Computed values

orthorhombic Na2Pd3S4 (sodium palladium sulfide) (Immm) / r²SCAN / unit cell volume: 346.7 Å³ / number of formula units Z: 2 / volume per atom: 19.26 Å³
SrCaPd2Al4Si2 (C2) / PBEsol / cell volume: 373.3 Å³ / number of formula units Z: 2
monoclinic In2Al5GaTe4S4 (Cm) / r2SCAN+D3(BJ) / unit-cell volume (32 atoms): 863.4 Å³
tetragonal Tl2InTe2Se2 (P-4m2) / r2SCAN+rVV10 / conventional cell volume: 218.3 Å³ / number of atoms in the cell: 7
tetragonal ZrGa2 intermetallic (I41/amd) / r²SCAN / unit cell volume: 424.3 Å³ / number of atoms in the cell: 24
Ta2BeB (P21/m) / r²SCAN / volume of the conventional unit cell: 95.92 Å³ / number of formula units Z: 2
hexagonal LiSrP (lithium strontium phosphide) (P-6m2) / AM05 / conventional cell volume: 66.77 Å³ / number of atoms in the cell: 3
Sc3SnO (P4/mbm) / r²SCAN / volume of the conventional unit cell (10 atoms): 176.6 Å³ / volume per atom: 17.66 Å³
RbKPdI6 (F-43m) / HSEsol / volume of the conventional unit cell (Z = 4): 1368 Å³
orthorhombic KLiCu2Br4 (potassium lithium copper bromide) (I222) / PBEsol+D3 / unit-cell volume: 389.3 Å³ / number of formula units Z: 2 / volume per atom: 24.33 Å³
monoclinic Ca3CoO6 (calcium cobalt oxide) (C2/m) / SevenNet-0 (machine-learned potential) / conventional cell volume (20 atoms): 250.8 Å³ / volume per atom: 12.54 Å³
orthorhombic Zr4InGe7 (zirconium indium germanide) (Pmm2) / r²SCAN / unit cell volume: 224.8 Å³ / number of atoms in the cell: 12 / volume per atom: 18.73 Å³
orthorhombic CsNa5H4F2 (Cmmm) / LDA / unit-cell volume: 388.7 Å³ / number of formula units Z: 2
monoclinic MoPAs (C2/m) / PET-OMat-S (machine-learned potential) / cell volume: 189.9 Å³ / number of atoms in the cell: 12 / volume per atom: 15.82 Å³
GeSi7 (I-42m) / PBEsol / cell volume V (16 atoms): 325.1 Å³ / volume per atom: 20.32 Å³
tetragonal Pd3CuIn2 intermetallic (P4/mmm) / r²SCAN / unit cell volume: 96.02 Å³ / number of formula units Z: 1
ZrRu3C (Pm-3m) / SCAN / volume of the conventional unit cell: 66.75 Å³ / number of formula units Z: 1
orthorhombic BaIrAl2In2 intermetallic (Pmc21) / HISS / unit cell volume (12 atoms): 278.7 Å³
GaSb (I-4m2) / r²SCAN / cell volume V (4 atoms): 93.62 Å³
LaBi (P4/mmm) / WC / cell volume (2 atoms): 62.06 Å³ / volume per atom: 31.03 Å³
orthorhombic Ru3PtAl4 intermetallic (Pmmm) / HSE06 / conventional cell volume (8 atoms): 106.5 Å³
Lu2S3 (Pnma) / PET-OMat-S+D3(BJ) (machine-learned potential) / volume of the conventional unit cell: 392.1 Å³ / number of formula units Z: 4
V3F14 (P21/c) / r2SCAN+rVV10 / unit cell volume (Z = 2): 460.0 Å³ / volume per atom: 13.53 Å³
CoSnPb (P4/mbm) / PBEsol / unit cell volume: 227.9 Å³ / number of atoms in the cell: 12
monoclinic TiV5 intermetallic (C2/m) / HSE06 (remark: doubtful: it relaxed to a cell whose proportions differ from the given one's by over 8%) / unit cell volume (12 atoms): 164.2 Å³
tetragonal HfTiSi2O8 (I-4m2) / PBE / conventional cell volume (24 atoms): 253.0 Å³ / volume per atom: 10.54 Å³
rhombohedral InBiSe2 (indium bismuth selenide) (R3m) / PBE0 / unit cell volume (hexagonal axes): 364.1 Å³ / number of formula units Z: 3
rhombohedral CoPd2Ni2 intermetallic (R3m) / PET-OMat-S (machine-learned potential) / unit-cell volume (hexagonal axes): 192.3 Å³ / number of atoms in the cell: 15 / volume per atom: 12.82 Å³
cubic BaLaAuGa intermetallic (F-43m) / r²SCAN / unit cell volume: 472.8 Å³ / number of formula units Z: 4
K2NaInF6 (Fm-3m) / LDA / volume of the unit cell (Z = 4): 585.7 Å³
rhombohedral Tl4C2Ge (R3m) / LDA / conventional cell volume (hexagonal axes): 457.7 Å³ / number of formula units Z: 3
TiPtSSe3 (P3m1) / optB88-vdW / unit cell volume (6 atoms): 132.3 Å³ / volume per atom: 22.05 Å³